First-principles data

Formula	Space group	Theory	Remark	Result
NOClF$_{4}$	I4/m	r²SCAN+D4	-	cell volume (Z = 4) 389.2 Å³; volume per atom 13.90 Å³
orthorhombic K$_{3}$SbS$_{4}$	-	r²SCAN+rVV10	-	unit cell volume 908.2 Å³; number of atoms in the cell 32
cubic Li$_{3}$Bi	Fm$\bar{3}$m	revPBE	-	conventional cell volume 315.1 Å³; number of atoms in the cell 16
Cu$_{2}$SeO$_{5}$	C2/m	PBE	-	volume of the conventional unit cell 428.1 Å³; number of atoms in the cell 32
Au-In-Bi compound Au$_{5}$In$_{2}$Bi$_{2}$	P$\bar{3}$m1	MS-B86bl	-	volume of the unit cell (9 atoms) 206.4 Å³
Y-Pt-Ga-Sn compound Y$_{3}$PtGa$_{3}$Sn$_{2}$	P$\bar{6}$2m	MACE-MPA-0 (machine-learned potential)	-	volume of the unit cell (9 atoms) 203.6 Å³
VPbO2	R-3m	HSE06	-	unit-cell volume (hexagonal axes, 12 atoms) 173.0 Å³
V-Cr-Mn compound V$_{2}$CrMn	Fm$\bar{3}$m	r2SCAN	-	cell volume V (16 atoms) 190.0 Å³
LiBaInP2	P2/m	PBE	-	cell volume V 251.3 Å³; number of formula units Z 2
Mg-Y-Sc-Pt compound MgYScPt$_{2}$	I$\bar{4}$m2	HISS	-	unit cell volume 208.4 Å³; number of formula units Z 2
WTiRuNi	Pmmm	PET-OMat-S (machine-learned potential)	-	volume of the unit cell (Z = 1) 56.55 Å³
Mg$_{4}$SSe$_{3}$	Pm	PBEsol	-	cell volume V 201.5 Å³; number of formula units Z 1
EuSe$_{2}$O$_{5}$	P$\bar{1}$	r2SCAN	-	cell volume V 490.9 Å³; number of formula units Z 4
ZnGeAs$_{2}$	Aem2	r2SCAN	-	unit cell volume 725.3 Å³; number of formula units Z 8
magnesium zirconium nitride (MgZrN$_{2}$)	R$\bar{3}$m	B3PW91	-	unit cell volume (hexagonal axes, 12 atoms) 137.2 Å³; volume per atom 11.43 Å³
magnesium zinc oxide (Mg$_{5}$ZnO$_{6}$)	P$\bar{4}$m2	r2SCAN	-	cell volume V 172.9 Å³; number of formula units Z 1; volume per atom 14.40 Å³
MgCdAsCl	I2$_{1}$2$_{1}$2$_{1}$	r²SCAN+rVV10	-	unit cell volume (Z = 4) 441.3 Å³
Sc-Pt-Zn compound Sc$_{5}$Pt$_{4}$Zn	P4/mmm	PET-OMat-S (machine-learned potential)	-	unit cell volume (10 atoms) 181.8 Å³
potassium magnesium tin telluride (K$_{2}$MgSnTe$_{4}$)	I$\bar{4}$2m	HSE06	-	unit cell volume 560.3 Å³; number of atoms in the cell 16
Ga$_{2}$Si$_{2}$O$_{7}$	Fd$\bar{3}$m	r²SCAN0+SOC	-	unit cell volume 737.4 Å³; number of formula units Z 8
cesium copper gold sulfide (CsCuAu$_{2}$S$_{2}$)	C2/m	r²SCAN+rVV10	-	cell volume V 325.4 Å³; number of formula units Z 2; volume per atom 27.12 Å³
gallium aluminum phosphide (Ga$_{3}$Al$_{2}$P$_{5}$)	Cm	PET-OMat-S (machine-learned potential)	-	unit cell volume 417.4 Å³; number of formula units Z 2
cesium gallium selenide (CsGaSe$_{2}$)	C2/c	PET-OMAD-S (machine-learned potential)	-	cell volume 530.8 Å³; number of atoms in the cell 16
MgAu5Cu4	P4/mmm	PET-OMat-S (machine-learned potential)	-	unit cell volume 154.6 Å³; number of formula units Z 1
Nb4InSiC2	P-6m2	PBEsol	-	cell volume 116.5 Å³; number of formula units Z 1; volume per atom 14.56 Å³
HSF	P2$_{1}$2$_{1}$2$_{1}$	r²SCAN+D4	doubtful: it relaxed to a cell whose proportions differ from the given one's by over 8%	volume of the unit cell (Z = 4) 144.4 Å³; volume per atom 12.04 Å³
strontium magnesium platinum silicide (SrMgPt$_{2}$Si$_{2}$)	P$\bar{3}$m1	PET-OMAD-S (machine-learned potential)	-	cell volume 113.0 Å³; number of formula units Z 1
LaSi$_{2}$TaO$_{8}$	I$\bar{4}$m2	SevenNet-l3i5 (machine-learned potential)	-	volume of the unit cell (Z = 2) 288.8 Å³
GaAlO3	R3m	TPSS	-	cell volume V (hexagonal axes, 30 atoms) 295.0 Å³
copper tin arsenide (CuSnAs)	P6$_{3}$mc	LDA	-	unit cell volume (6 atoms) 127.3 Å³
Sr-Au-Ag compound Sr$_{2}$AuAg	P4/mmm	PET-OMAD-S (machine-learned potential)	-	volume of the unit cell (Z = 1) 109.7 Å³
potassium selenide (KSe$_{3}$)	C2	r²SCAN+rVV10	-	unit cell volume 486.6 Å³; number of formula units Z 4; volume per atom 30.41 Å³